Calculated properties

Within v2-sregTM, Cr2 Rh3 Zn1 (space group P4/mmm, tetragonal) (remark: another spin order may be lower) is found to have a magnetic moment per formula unit of 5.43 μB. CaCoZnP (space group P4/nmm) was studied in r²SCAN, where its net magnetic moment equals 0.47 μB/formula unit. Within r²SCAN, Ni4 Pd1 Pt1 (space group Pmm2, orthorhombic) is found to have a net moment of 4.07 μB/formula unit. rocksalt CoO (space group Fm-3m, cubic) was studied in revPBE (remark: in its own antiferromagnetic order), where its magnetic moment equals 0.00 μB/formula unit. Mg14 O16 Sr1 V1 (space group Pmmm, orthorhombic) was studied in r²SCAN+U, where its magnetic moment equals 0.00 μB per formula unit. Mo2Si2N5 (space group P63/mmc) was studied in r²SCAN, where its magnetic moment per formula unit equals 0.00 μB. Within r²SCAN, Al2 As2 Ca1 O7 (space group R32, rhombohedral) is found to have a total magnetic moment per formula unit of 0.00 μB. Within r²SCAN, Cd3 Hf3 Os4 Zr3 (space group I4mm, tetragonal) is found to have a total spin moment of 0.00 μB/formula unit. As4 B4 Hg1 S1 (space group I-4, tetragonal) was studied in r²SCAN+rVV10, where its net moment per formula unit equals 0.00 μB. Within r²SCAN, Np1 O4 Pa1 (space group R-3m, rhombohedral) is found to have a magnetic moment per formula unit of 0.00 μB. ScFe4Zn (space group P63mc) was studied in r²SCAN, where its magnetic moment equals 9.11 μB per formula unit. Cl8 Fe2 Na1 Tl3 (space group C2, monoclinic) was studied in r²SCAN+U+rVV10, where its net magnetic moment equals 0.00 μB per formula unit. InAlSnCl6 (space group Pna21) was studied in HSEsol, where its magnetic moment equals 0.00 μB/formula unit. Within r²SCAN, B2 Co2 Y1 (space group I4/mmm, tetragonal) is found to have a magnetic moment of 0.00 μB/formula unit. Li2 O5 Y3 (space group C2/m, monoclinic) was studied in PBEsol, where its total magnetic moment equals 0.00 μB/formula unit. Na3OBr antiperovskite was studied in r²SCAN, where its net moment equals 0.00 μB/formula unit.